First-principles data

When VKP2S7 (C2) is calculated with DFT (r2SCAN), the constant-volume heat capacity at 50 K is 70 J/(mol K), the constant-volume heat capacity at 100 K is 135 J/(mol K), the constant-volume heat capacity at 200 K is 205 J/(mol K), the constant-volume heat capacity at 298 K is 235 J/(mol K), the constant-volume heat capacity at 600 K is 263 J/(mol K) and the constant-volume heat capacity at 1000 K is 270 J/(mol K).

We ran r2SCAN+U on BaV2(P2O7)2 (P-1) and found that its constant-volume heat capacity at 50 K is 50 J/(mol K), its constant-volume heat capacity at 100 K is 132 J/(mol K), its constant-volume heat capacity at 200 K is 258 J/(mol K), its constant-volume heat capacity at 298 K is 336 J/(mol K), its constant-volume heat capacity at 600 K is 449 J/(mol K) and its constant-volume heat capacity at 1000 K is 494 J/(mol K).

We ran DFT (r2SCAN) on TlNi2S2 (I4/mmm) and found that its constant-volume heat capacity at 50 K is 47.0 J/(mol K), its constant-volume heat capacity at 100 K is 80.0 J/(mol K), its constant-volume heat capacity at 200 K is 108.5 J/(mol K), its constant-volume heat capacity at 298 K is 117.0 J/(mol K), its constant-volume heat capacity at 600 K is 122.5 J/(mol K) and its constant-volume heat capacity at 1000 K is 124.0 J/(mol K).

When Zn2GeSiP4 (I-4) is calculated with DFT (r2SCAN), the constant-volume heat capacity at 50 K is 33.6 J/(mol K), the constant-volume heat capacity at 100 K is 82.4 J/(mol K), the constant-volume heat capacity at 200 K is 144.8 J/(mol K), the constant-volume heat capacity at 298 K is 170.4 J/(mol K), the constant-volume heat capacity at 600 K is 191.2 J/(mol K) and the constant-volume heat capacity at 1000 K is 196.8 J/(mol K).

We ran r2SCAN+rVV10 on Ge2SeS3 (Cm) and found that its constant-volume heat capacity at 50 K is 45.6 J/(mol K), its constant-volume heat capacity at 100 K is 79.8 J/(mol K), its constant-volume heat capacity at 200 K is 118.2 J/(mol K), its constant-volume heat capacity at 298 K is 133.2 J/(mol K), its constant-volume heat capacity at 600 K is 145.2 J/(mol K) and its constant-volume heat capacity at 1000 K is 148.2 J/(mol K).

We ran DFT (r2SCAN) on RuAsO4 (I4_1md) and found that its constant-volume heat capacity at 50 K is 7.8 J/(mol K), its constant-volume heat capacity at 100 K is 33.6 J/(mol K), its constant-volume heat capacity at 200 K is 81.0 J/(mol K), its constant-volume heat capacity at 298 K is 108.0 J/(mol K), its constant-volume heat capacity at 600 K is 136.8 J/(mol K) and its constant-volume heat capacity at 1000 K is 144.6 J/(mol K).

When GaBiTe (Pm) is calculated with r2SCAN+rVV10, the constant-volume heat capacity at 50 K is 37.5 J/(mol K), the constant-volume heat capacity at 100 K is 58.5 J/(mol K), the constant-volume heat capacity at 200 K is 69.9 J/(mol K), the constant-volume heat capacity at 298 K is 72.6 J/(mol K), the constant-volume heat capacity at 600 K is 74.1 J/(mol K) and the constant-volume heat capacity at 1000 K is 74.7 J/(mol K).

When CsHSeO4 (cesium hydrogen selenate) (P2_1/c) is calculated with DFT (r2SCAN), the constant-volume heat capacity at 50 K is 50.4 J/(mol K), the constant-volume heat capacity at 100 K is 72.8 J/(mol K), the constant-volume heat capacity at 200 K is 100.1 J/(mol K), the constant-volume heat capacity at 298 K is 119.0 J/(mol K), the constant-volume heat capacity at 600 K is 147.7 J/(mol K) and the constant-volume heat capacity at 1000 K is 161.0 J/(mol K).

When BaB2C2 (I4/mcm) is calculated with DFT (r2SCAN), the constant-volume heat capacity at 50 K is 15.0 J/(mol K), the constant-volume heat capacity at 100 K is 30.0 J/(mol K), the constant-volume heat capacity at 200 K is 52.5 J/(mol K), the constant-volume heat capacity at 298 K is 71.5 J/(mol K), the constant-volume heat capacity at 600 K is 103.0 J/(mol K) and the constant-volume heat capacity at 1000 K is 116.0 J/(mol K).

When Y3Zn11 (Immm) is calculated with DFT (r2SCAN), the constant-volume heat capacity at 50 K is 127 J/(mol K), the constant-volume heat capacity at 100 K is 253 J/(mol K), the constant-volume heat capacity at 200 K is 321 J/(mol K), the constant-volume heat capacity at 298 K is 336 J/(mol K), the constant-volume heat capacity at 600 K is 346 J/(mol K) and the constant-volume heat capacity at 1000 K is 349 J/(mol K).

We ran DFT (r2SCAN) on BaBiO2I (Cmcm) and found that its constant-volume heat capacity at 50 K is 48.0 J/(mol K), its constant-volume heat capacity at 100 K is 74.5 J/(mol K), its constant-volume heat capacity at 200 K is 101.0 J/(mol K), its constant-volume heat capacity at 298 K is 112.0 J/(mol K), its constant-volume heat capacity at 600 K is 121.0 J/(mol K) and its constant-volume heat capacity at 1000 K is 123.5 J/(mol K).

When ZnMnTiP3O12 (Cc) is calculated with r2SCAN+U, the constant-volume heat capacity at 50 K is 47 J/(mol K), the constant-volume heat capacity at 100 K is 119 J/(mol K), the constant-volume heat capacity at 200 K is 227 J/(mol K), the constant-volume heat capacity at 298 K is 295 J/(mol K), the constant-volume heat capacity at 600 K is 389 J/(mol K) and the constant-volume heat capacity at 1000 K is 425 J/(mol K).